{"formula": "ScLuAl2O6", "sg": "P-3m1", "xc": "DFT-PBEsol", "unit cell volume (Z = 1) [Å³]": 108.1, "volume per atom [Å³]": 10.81}